{"compound": "film of R3m MoS2(0001) on Pnnm RuAs2(001)", "method": "r2SCAN+rVV10 with HSE06 band edges", "valence-band offset (MoS2 minus RuAs2) [eV]": -0.16, "conduction-band offset (MoS2 minus RuAs2) [eV]": 0.25}
{"compound": "LuBiO4", "space_group": "C2/c", "method": "DFT-r2SCAN", "maximum polar LO phonon wavenumber [cm^-1]": 639}
{"compound": "Y3Ga11", "space_group": "Immm", "method": "DFT-r2SCAN", "width of the photon-energy range with hyperbolic dispersion [eV]": 0.00, "mean interband ε″ (800–2500 nm)": 69}
{"compound": "ErNi2B2", "space_group": "C2/c", "method": "DFT-r2SCAN", "5d-projected local density of states at the Fermi level per eV per erbium atom": 0.52, "3d-projected local density of states at the Fermi level per eV per nickel atom": 0.47, "2p-projected local density of states at the Fermi level per eV per boron atom": 0.30}
{"compound": "Co2Pt7", "space_group": "Fmmm", "system": "Fe incorporated on the Co sublattice (FeCo), 1/6 substitution", "method": "DFT-r2SCAN", "DOS near EF (about ±0.4 eV) [states/eV per atom]": 0.735, "spin polarization ratio near the Fermi energy [%]": -19.37, "total spin magnetic moment of the cell [μB]": 20.3, "maximum local spin moment [μB]": 3.518}
{"compound": "AgZnF4", "space_group": "P21/c", "method": "DFT-r2SCAN", "bulk elastic modulus [GPa]": 86}
{"compound": "pyrochlore Cd2Sb2O7", "method": "DFT-r2SCAN", "shear modulus [GPa]": 93.9, "E-modulus [GPa]": 240, "Poisson ratio": 0.28, "volumetric mass density [g/cc]": 7.06, "inverse volume compressibility [GPa]": 178, "universal anisotropy index (5G_V/GR + KV/KR − 6)": 0.01}
{"compound": "Zr4C3", "space_group": "C2/m", "method": "DFT-r2SCAN", "avg. Bader charge (Zr) [e]": 1.60, "avg. Bader charge (C) [e]": -2.14}
{"compound": "bixbyite Y2O3", "system": "F-vacancy pair (FO–VY)", "method": "DFT-HSE06", "E_bind (positive means attraction) for EF = Ev + Eg/2 [eV]": 1.49, "E_bind (positive means attraction) for n-type limit, EF = Ec [eV]": 0.35, "E_bind (positive means attraction) for neutral defects [eV]": 4.14}
{"compound": "NaP", "space_group": "P212121", "method": "AMSET without the carriers' screening of phonons (r2SCAN's bands fitted to HSE06's, with spin-orbit coupling)", "AMSET hole drift mobility at T = 600 K [cm²/Vs]": 5, "(S²σ)_max for hole doping (AMSET, T = 600 K) [μW/(cm K²)]": 3.1, "S (AMSET, p = 10¹⁹ cm⁻³, T = 600 K) [uV/K]": 406, "ZT_max (p-type, T = 600 K, κph assumed)": 0.17, "AMSET hole mobility along the second-best axis at 600 K [cm²/Vs]": 5, "hole POP scattering rate at 600 K (undoped crystal) [per ps]": 366.0}
{"compound": "TaNbPtAu", "space_group": "P4mm", "method": "DFT-r2SCAN", "calculated band gap including spin-orbit coupling [eV]": 0.00}
{"compound": "Mg3ReH7", "space_group": "P63/mmc", "method": "DFT-r2SCAN", "remark": "has imaginary modes", "most imaginary phonon frequency [cm^-1]": -119, "maximum phonon frequency [cm^-1]": 1945}
{"compound": "rhombohedral LaAlO3", "space_group": "R-3c", "system": "diffusion of interstitial Ti, doubly positive", "method": "DFT-r2SCAN", "remark": "At the highest saddle the closed shell isn't the lowest electronic state; If the spin changes on the way, to 2 unpaired electrons, the barrier in r2SCAN could be as low as 0.64 eV; If the spin changes on the way, to 2 unpaired electrons, the barrier in HSE06 could be as low as 0.59 eV", "migration energy barrier along the [1 2 -1] direction [eV]": 1.18, "3D migration energy Em (upper bound) [eV]": 1.22}
{"compound": "La2O3-TiO2-SiO2 glass (molar ratio 36.1:44.9:19)", "method": "r2SCAN+rVV10", "remark": "a learned potential made the glass", "average La Born effective charge Z* [e]": 4.21, "average O Born effective charge Z* [e]": -2.36, "average Si Born effective charge Z* [e]": 3.28, "average Ti Born effective charge Z* [e]": 4.25}
{"compound": "NiPdTe2", "space_group": "Immm", "method": "r2SCAN+rVV10", "magnetic moment per atom [μB per atom]": 0.00}
{"compound": "Ag6ReF12", "space_group": "R-3", "method": "DFT-r2SCAN", "absolute value of the spin moment μS at the Re site (SOC included) [μB]": 1.09, "total ms (with SOC) [μB per formula unit]": 0.98}